First-principles data

* KYTe₂ (R3̄m): HSE06 + spin-orbit coupling undoped Seebeck coefficient (c, 900 K) -680 μV/K
* TeS (P1): HSE06 + spin-orbit coupling undoped Seebeck coefficient (600 K) 410 μV/K, undoped Seebeck coefficient (900 K) 320 μV/K
* ordered HgGe₀.₅Si₀.₅P₂ (I4̄): r2SCAN + spin-orbit coupling (remark: The undoped crystal's own electrons and holes change the coefficient by 10 μV/K or more up to 10¹⁸ per cm³ at 900 K, and the second set's often at heavier doping and lower temperature too. Those values hang on the gap, and on giving electrons and holes the same relaxation time. r2SCAN usually makes a gap too narrow. HSE06 gives these bands a gap of 1.43 eV) undoped Seebeck coefficient (600 K) -437 μV/K, undoped Seebeck coefficient (900 K) -303 μV/K
* Rh₃InSnSe₂ (R3̄m): r2SCAN + spin-orbit coupling (remark: The undoped crystal's own electrons and holes change the coefficient by 10 μV/K or more up to 10²⁰ per cm³ at 300 K, up to 10²¹ at 600 K and up to 10²¹ at 900 K, and the second set's often at heavier doping and lower temperature too. Those values, of which some even have their sign reversed, hang on the overlap, and on giving electrons and holes the same relaxation time. r2SCAN can close a real gap. HSE06 gives these bands no gap) undoped Seebeck coefficient (300 K) -17 μV/K, undoped Seebeck coefficient (600 K) -17 μV/K, undoped Seebeck coefficient (900 K) -8 μV/K
* LaBiO2Te (I4mm): HSE06 + spin-orbit coupling undoped Seebeck coefficient (600 K) -275 μV/K, undoped Seebeck coefficient (900 K) -106 μV/K
* AgAuP₃ (C2/m): r2SCAN + spin-orbit coupling (remark: The undoped crystal's own electrons and holes change the coefficient by 10 μV/K or more up to 10¹⁸ per cm³ at 300 K, up to 10¹⁹ at 600 K and up to 10²⁰ at 900 K, and the second set's often at heavier doping and lower temperature too. Those values, of which some even have their sign reversed, hang on the gap, and on giving electrons and holes the same relaxation time. r2SCAN usually makes a gap too narrow. HSE06 gives these bands a gap of 0.56 eV) undoped Seebeck coefficient (third, 300 K) 237 μV/K, undoped Seebeck coefficient (third, 600 K) 102 μV/K, undoped Seebeck coefficient (third, 900 K) 28 μV/K
* HgCd₂Te₂Se (Cmc2₁): HSE06 + spin-orbit coupling undoped Seebeck coefficient (a, 600 K) -524 μV/K, undoped Seebeck coefficient (a, 900 K) -344 μV/K, undoped Seebeck coefficient (b, 600 K) -502 μV/K, undoped Seebeck coefficient (b, 900 K) -336 μV/K, undoped Seebeck coefficient (c, 600 K) -554 μV/K, undoped Seebeck coefficient (c, 900 K) -367 μV/K
* BaCu₂SnS₄ (barium copper tin sulfide) (P3₁21): HSE06 + spin-orbit coupling undoped Seebeck coefficient (900 K) -636 μV/K
* Sr3Si2As4 (C2/c): r2SCAN + spin-orbit coupling (remark: The undoped crystal's own electrons and holes change the coefficient by 10 μV/K or more up to 10¹⁸ per cm³ at 900 K, and the second set's often at heavier doping and lower temperature too. Those values hang on the gap, and on giving electrons and holes the same relaxation time. r2SCAN usually makes a gap too narrow. HSE06 gives these bands a gap of 1.47 eV) undoped Seebeck coefficient (600 K) -492 μV/K, undoped Seebeck coefficient (900 K) -433 μV/K
* Sn₂As₂Te₅ (P3̄m1): r2SCAN + spin-orbit coupling (remark: The undoped crystal's own electrons and holes change the coefficient by 10 μV/K or more up to 10¹⁹ per cm³ at 300 K, up to 10²⁰ at 600 K and up to 10²⁰ at 900 K, and the second set's often at heavier doping and lower temperature too. Those values hang on the gap, and on giving electrons and holes the same relaxation time. r2SCAN usually makes a gap too narrow) undoped Seebeck coefficient (a, 300 K) 119 μV/K, undoped Seebeck coefficient (a, 600 K) 71 μV/K, undoped Seebeck coefficient (c, 300 K) 211 μV/K, undoped Seebeck coefficient (c, 600 K) 164 μV/K
* Ba2Cu3P4 (Ibam): r2SCAN + spin-orbit coupling (remark: The undoped crystal's own electrons and holes change the coefficient by 10 μV/K or more up to 10²¹ per cm³ at 300 K, up to 10²¹ at 600 K and up to 10²¹ at 900 K, and the second set's often at heavier doping and lower temperature too. Those values, of which some even have their sign reversed, hang on the overlap, and on giving electrons and holes the same relaxation time. r2SCAN can close a real gap. HSE06 gives these bands no gap) undoped Seebeck coefficient (c, 300 K) -1 μV/K, undoped Seebeck coefficient (c, 600 K) 1 μV/K, undoped Seebeck coefficient (c, 900 K) 4 μV/K
* Ca₂AgSi₃ (Fmmm): r2SCAN + spin-orbit coupling (remark: The undoped crystal's own electrons and holes change the coefficient by 10 μV/K or more up to 10²¹ per cm³ at 300 K, up to 10²¹ at 600 K and up to 10²¹ at 900 K, and the second set's often at heavier doping and lower temperature too. Those values, of which some even have their sign reversed, hang on the overlap, and on giving electrons and holes the same relaxation time. r2SCAN can close a real gap. HSE06 gives these bands no gap) undoped Seebeck coefficient (300 K) -4 μV/K, undoped Seebeck coefficient (600 K) -10 μV/K, undoped Seebeck coefficient (900 K) -16 μV/K
* Na₅GaGe₂ (P2₁/m): r2SCAN + spin-orbit coupling (remark: The undoped crystal's own electrons and holes change the coefficient by 10 μV/K or more up to 10¹⁹ per cm³ at 600 K and up to 10²⁰ at 900 K, and the second set's often at heavier doping and lower temperature too. Those values, of which some even have their sign reversed, hang on the gap, and on giving electrons and holes the same relaxation time. r2SCAN usually makes a gap too narrow. HSE06 gives these bands a gap of 0.38 eV) undoped Seebeck coefficient (third, 300 K) -484 μV/K, undoped Seebeck coefficient (third, 600 K) -227 μV/K, undoped Seebeck coefficient (third, 900 K) -145 μV/K
* marcasite-type RuTe2 (Pnnm): HSE06 + spin-orbit coupling undoped Seebeck coefficient (a, 600 K) 391 μV/K, undoped Seebeck coefficient (a, 900 K) 207 μV/K, undoped Seebeck coefficient (b, 600 K) 1 μV/K, undoped Seebeck coefficient (b, 900 K) -33 μV/K, undoped Seebeck coefficient (c, 600 K) 427 μV/K, undoped Seebeck coefficient (c, 900 K) 247 μV/K
* Ag3VO4 (C2/c): r2SCAN + spin-orbit coupling (remark: The undoped crystal's own electrons and holes change the coefficient by 10 μV/K or more up to 10¹⁸ per cm³ at 900 K, and the second set's often at heavier doping and lower temperature too. Those values hang on the gap, and on giving electrons and holes the same relaxation time. r2SCAN usually makes a gap too narrow. HSE06 gives these bands a gap of 2.03 eV) undoped Seebeck coefficient (900 K) -130 μV/K
* rock-salt terbium monoarsenide: HSE06 undoped Seebeck coefficient (300 K) -6 μV/K, undoped Seebeck coefficient (600 K) -10 μV/K, undoped Seebeck coefficient (900 K) -13 μV/K